Computed values

compound & symmetry & method & remark & result \\
\hline
In3BiTe & P21/m & PET-MAD-S 1.6 (machine-learned potential) & doubtful: it relaxed to a cell whose proportions differ from the given one's by over 8% & cell volume V 337.5 Å³; number of atoms in the cell 10 \\
Fe4CoPtNi2 & P4mm & EAM (force field) & doubtful: it relaxed to a cell whose proportions differ from the given one's by over 8% & cell volume V (8 atoms) 92.49 Å³ \\
As$_4$Al$_2$NSb$_5$ & Pm & r²SCAN & - & unit cell volume 316.5 Å³; number of atoms in the cell 12 \\
Mg$_2$La$_2$CuAgP$_4$ & Cm & HSE06 & - & volume of the unit cell (Z = 2) 427.5 Å³ \\